Simulation summary

orthorhombic NbFeP (Pnma, #62) by r2SCAN meta-GGA -> bulk elastic modulus 265 GPa
tetragonal CrMoSiO6 (P4_2nm, #102) by r2SCAN+U -> average net Bader charge per Cr atom 1.93 e, average net Bader charge per Mo atom 2.68 e, average net Bader charge per Si atom 3.33 e, average net Bader charge per O atom -1.32 e